First-principles data

At the PET-OMAD-S (machine-learned potential) level, Ti<sub>4</sub>PdPt<sub>3</sub>Sn<sub>3</sub>Si [R3m] shows a unit cell volume (hexagonal axes) of 670.8 Å³ and a number of atoms in the cell of 36. At the DFT-r2SCAN level, LaAgCdF6 [P42nm] shows a unit cell volume of 316.8 Å³ and a number of formula units Z of 2. At the r2SCAN+rVV10 level, mitrofanovite Pt<sub>3</sub>Te<sub>4</sub> shows a unit cell volume (hexagonal axes, Z = 3) of 497.3 Å³. At the PET-OMat-S (machine-learned potential) level, Ge<sub>3</sub>Si<sub>3</sub>N<sub>8</sub> [Imm2] shows a unit cell volume of 260.3 Å³ and a number of atoms in the cell of 28. According to DFT-r2SCAN, In<sub>3</sub>AlP<sub>3</sub>Sb [Cm] has a unit cell volume of 421.8 Å³ and a number of formula units Z of 2. According to DFT-r2SCAN, CaMg<sub>4</sub>In<sub>2</sub> [P4<sub>2</sub>/mnm] has a unit cell volume of 352.1 Å³ and a number of formula units Z of 2. According to DFT-r2SCAN, Am<sub>3</sub>CmZr<sub>4</sub>O<sub>14</sub> [R-3m] has a unit cell volume (hexagonal axes) of 909.5 Å³ and a number of atoms in the cell of 66. According to DFT-PBEsol, Na2PdO2 [Cmc21] has a unit cell volume (Z = 4) of 259.0 Å³ and a volume per atom of 12.95 Å³.